Formula & Symmetry & Method & Result \\
\hline
PdSi & No. 221 & PET-MAD-S 1.6 (machine-learned potential) & cell volume V (2 atoms) 27.80 Å³; volume per atom 13.90 Å³ \\
As$_2$Ga$_6$InN$_5$ & No. 160 & DFT-r2SCAN & cell volume V (hexagonal axes, Z = 3) 624.7 Å³ \\
anorpiment (As$_2$S$_3$) & No. 2 & r²SCAN+rVV10 & cell volume V 493.8 Å³; number of atoms in the cell 20; volume per atom 24.69 Å³ \\
CuAl3As2Se2 & P-4m2 & PET-OMAD-S (machine-learned potential) & cell volume V (Z = 1) 176.3 Å³ \\
AlCsTe$_4$Zn$_2$ & No. 13 & HSEsol & cell volume V 607.4 Å³; number of formula units Z 2 \\
B2 W$_{0.5}$Mo$_{0.5}$ & No. 221 & revPBE & cell volume V (2 atoms) 31.98 Å³ \\
Cr$_5$Cs$_{12}$F$_7$O$_{16}$ & No. 146 & r²SCAN+U & cell volume V (hexagonal axes) 2788 Å³; number of atoms in the cell 120; volume per atom 23.23 Å³ \\
CrGaN$_{11}$OSn$_3$Zn$_7$ & No. 31 & MS2 & cell volume V 597.1 Å³; number of formula units Z 2 \\
TiCuZnAl & Pmmm & optB88-vdW & cell volume V 58.27 Å³; number of formula units Z 1 \\
CuNa$_2$O$_2$Rb & No. 139 & DFT-PBEsol & cell volume V (12 atoms) 202.1 Å³ \\
Cd$_2$MgZn$_6$ & No. 12 & DFT-PBEsol & cell volume V (18 atoms) 300.2 Å³ \\
PtRuScZr & No. 216 & MS2 & cell volume V (Z = 4) 277.3 Å³ \\